First-principles data

At the DFT-LDA level, TiAsCl (P3m1) shows a unit cell volume (Z = 1) of 58.61 Å³ and a volume per atom of 19.54 Å³.

According to B3LYP, Cd15InSe16 (Im-3m) has a volume of the conventional unit cell of 1560 Å³ and a number of atoms in the cell of 64.

According to r2SCAN meta-GGA, HfSnGeO6 (Pna21) has a unit cell volume of 395.3 Å³, a number of formula units Z of 4 and a volume per atom of 10.98 Å³.

According to HSE06 hybrid DFT, MgY2SnO6 (P-6m2) has a unit cell volume of 133.3 Å³, a number of formula units Z of 1 and a volume per atom of 13.33 Å³.

According to r2SCAN meta-GGA, Sc2Pd9Zn (P4/mmm) has a volume of the conventional unit cell of 183.7 Å³, a number of atoms in the cell of 12 and a volume per atom of 15.31 Å³.

According to revPBE+D3, Pd3Si (Pnma) has a unit cell volume (16 atoms) of 223.4 Å³ and a volume per atom of 13.96 Å³.

At the r2SCAN+D3(BJ) level, Hf3PtSe8 (P-3m1) shows a unit cell volume (Z = 1) of 291.7 Å³.

At the r2SCAN+rVV10 level, C5H11NO (P21/c) shows a unit cell volume (72 atoms) of 571.0 Å³ and a volume per atom of 7.930 Å³.

According to r2SCAN meta-GGA, Tl4PbSe3 (I4/mcm) has a unit cell volume of 932.8 Å³, a number of atoms in the cell of 32 and a volume per atom of 29.15 Å³.

According to MACE-MPA-0 (machine-learned potential), beta-dichromium nitride (P-31m) has a cell volume (Z = 3) of 84.11 Å³.

According to r2SCAN meta-GGA, Nb5VGa2 (P-4m2) has a conventional cell volume (Z = 1) of 134.2 Å³.

According to PET-OMat-S (machine-learned potential), Na3CrCl6 (P-31c) has a cell volume (Z = 2) of 501.9 Å³.

According to PBE+D3(BJ), rock-salt LaTe (Fm-3m) has a unit-cell volume (Z = 4) of 265.0 Å³ and a volume per atom of 33.13 Å³.

At the DFT (PBEsol) level, Na3Fe3GeO8 (P2/m) shows a unit cell volume of 161.6 Å³ and a number of atoms in the cell of 15.

According to r2SCAN+rVV10, Ca6Ag2SnTe3 (C2/m) has a unit-cell volume of 757.4 Å³ and a number of atoms in the cell of 24.

At the DFT (PBEsol) level, Pd3PtNi4Sn8 (I4mm) shows a cell volume V (32 atoms) of 562.2 Å³.